Formula, Space group, System, Method, Remark, Result, measured
P-3m1 Co2AlSi2(01-11) on R-3m GeSb2Te4(0001), -, -, r2SCAN+rVV10, this method failed a lab check: work of separation, ideal work of separation (W_sep) 0.83 J/m², -
orthorhombic BaTiO3, C222_1, free holes, r2SCAN + SOC, -, peak thermoelectric power factor per relaxation time at 300 K for a thermopower magnitude of 100 μV/K or more 6.6 ×10¹⁰ W/(m K² s), -
tetragonal Rb2PtH4, P4_2/mnm, free holes, r2SCAN + SOC, "The holes are so heavy that they may hop rather than move in bands, which the calculation assumes", maximum S²σ/τ at 300 K 4.0 ×10¹⁰ W/(m K² s); maximum S²σ/τ at 600 K 2.9 ×10¹⁰ W/(m K² s); maximum S²σ/τ at 900 K 2.1 ×10¹⁰ W/(m K² s), -
hexagonal CsRbAuH3, P6_3/mmc, -, r2SCAN meta-GGA, -, shortest Au–H distance 1.72 Å; shortest Rb–H distance 2.85 Å; shortest Cs–H distance 3.38 Å, -
cubic Ru3Ge4Sb3, Im-3m, -, r2SCAN meta-GGA, -, magnetization M 0.00 μ_B/atom, -
tetragonal CaRuO3, I4/mcm, -, r2SCAN meta-GGA, -, Curie point temperature 546 K; mean-field ordering temperature 799 K; θCW 799 K; width of the magnon spectrum 452 meV, "CaRuO3 (perovskite, Pnma): Curie-Weiss temperature -125 K (magnetic susceptibility)"
rhombohedral SrPaCl6, R-3, -, r2SCAN+rVV10, -, E above hull 40 meV/atom; cohesive energy 4.58 eV/atom; mass per unit volume 3.60 g/cm^3; DFT+SOC formation energy -2.493 eV/atom, -
trigonal TlSrCrCl6, P-31c, -, r2SCAN+U+rVV10, -, Tl 6s PDOS per atom integrated over occupied states 2.0; Tl 6s-band center vs. VBM (occupied states) -2.93 eV; Tl 6p PDOS per atom integrated over occupied states 0.7; Cr 3d PDOS per atom integrated over occupied states 4.4; Cr 3d-band center vs. VBM (occupied states) -2.47 eV; Cl 3p PDOS per atom integrated over occupied states 5.6, -
SrCePt2As2, P-3m1, -, r2SCAN meta-GGA, -, atomic volume 22.7 Å3/atom, -
monoclinic ZnNiGaO4, C2/c, -, r2SCAN+U, -, upper limit of the phonon spectrum 691 cm⁻¹; DOS-weighted average phonon frequency ωav 378 cm⁻¹; Debye temperature from the mean phonon frequency 726 K; largest phonon band gap 0 cm⁻¹; zero-point energy (ZPE) 70.3 meV/atom; specific heat at constant volume at 298 K 0.506 J g⁻¹ K⁻¹, -
monoclinic Ag3BiTe4(100) surface, C2/m, "top layer half a layer of Ag, then Te", r2SCAN+rVV10, -, specific surface energy 0.53 J/m², -
tetragonal KPu2F6, I4/mmm, -, r2SCAN meta-GGA, -, magnetization M 0.00 μ_B/atom, -
trigonal Ta2NbWC2, P3m1, -, HSE06 hybrid DFT, -, theoretical electronic band gap 0.00 eV, -
Ni9RuAl2, P4/mmm, -, r2SCAN meta-GGA, -, elastic shear modulus 99.0 GPa; Young's modulus E 256 GPa; transverse contraction ratio 0.29; mass per unit volume 8.46 g/cm^3; bulk modulus B 204 GPa; A^U 1.0, -
cubic V6FeCo, Pm-3, -, r2SCAN meta-GGA, -, average Fe spin magnetic moment within the atomic sphere 1.55 μB, -
monoclinic Mg5FeCl12, C2/m, -, r2SCAN+U+rVV10, -, principal component of the electric field gradient at the iron site 20.8 ×10²¹ V/m²; EFG asymmetry parameter η at the Fe site 0.06, -